DFT results

We ran SevenNet-l3i5 (machine-learned potential) on LiInS2 (space group I41/amd) and found that its unit cell volume (16 atoms) is 309.7 Å³.